Simulation summary

OFR2 gives MgSb4O8 (space group P-1) (remark: doubtful: it includes the strain energy of another functional's geometry) a formation enthalpy of -1.42 eV per atom.
r2SCAN predicts that La3Zn7Ga4 (space group C2/m) has a formation enthalpy of -0.48 eV per atom.
vdW-DF3-opt2 gives LiClO4 (space group Pnma) a formation enthalpy of -0.67 eV per atom. In the lab, it shows a formation enthalpy of -382.2 kJ/mol, or -0.6602 eV/atom (298 K).
r2SCAN+rVV10 gives Pa2BaSe5 (space group I4/mcm) a formation enthalpy of -1.89 eV per atom.